DFT results

Task: estimate the r²SCAN+U+rVV10 result for VKCsCl₆ in Cm, No. 8.
Answer: volume of the unit cell (Z = 2) 480.6 Å³

Q: What does DFT (PBEsol) give for NiPd in Fd-3m, No. 227?
A: The volume of the unit cell is 406.9 Å³, the number of atoms in the cell is 32 and the volume per atom is 12.72 Å³.

Task: estimate the r2SCAN meta-GGA result for NiSrAs in P6₃/mmc, No. 194.
Answer: volume of the conventional unit cell (6 atoms) 129.2 Å³

Task: estimate the HSE06+D3 result for AgZnGaSe3 in Cm.
Answer: unit cell volume (Z = 2) 280.6 Å³

Task: estimate the r2SCAN meta-GGA result for Li₄BN₂I in I4₁/amd, No. 141.
Answer: unit cell volume (32 atoms) 543.7 Å³

Task: estimate the SevenNet-0 (machine-learned potential) result for Ba2ZrPbO6 in P4/mmm.
Answer: unit cell volume (Z = 1) 159.0 Å³

Q: What does r²SCAN+D3(BJ)-ATM give for KScO2 in P63/mmc?
A: The volume of the unit cell is 108.0 Å³ and the number of formula units Z is 2.

Task: estimate the DFT (PBE) result for AgIrF8 in P4/nmm.
Answer: volume of the unit cell (20 atoms) 465.6 Å³

Task: estimate the r2SCAN meta-GGA result for AlGaMn₆Nb₂Hf₂ in P-3m1, No. 164.
Answer: unit cell volume 185.5 Å³ and number of atoms in the cell 12

Q: What does DFT (PBEsol) give for InCu₄ in I4/m, No. 87?
A: The cell volume V (Z = 2) is 131.6 Å³.

Q: What does PET-MAD-S 1.6 (machine-learned potential) give for NbTa in Cmmm, No. 65?
A: The volume of the conventional unit cell is 72.94 Å³ and the number of formula units Z is 2.

Q: What does DFT (PBEsol) give for Al₂LuBO₆ in R32, No. 155?
A: The unit cell volume (hexagonal axes) is 280.3 Å³ and the number of formula units Z is 3.

Q: What does B3LYP give for kesterite Cu2ZnGeS4 in I-4?
A: The unit-cell volume is 317.8 Å³ and the number of formula units Z is 2.

Q: What does r2SCAN meta-GGA give for LaAu2ZnAl2 in P-3m1?
A: The cell volume (Z = 1) is 120.7 Å³.

Task: estimate the MACE-MPA-0 (machine-learned potential) result for VTiO₄ in Cmmm, No. 65.
Answer: unit cell volume (Z = 2) 127.0 Å³ and volume per atom 10.58 Å³

Q: What does r2SCAN meta-GGA give for MnMo₂TaC₂ in Pc, No. 7?
A: The volume of the conventional unit cell is 148.4 Å³, the number of formula units Z is 2 and the volume per atom is 12.37 Å³.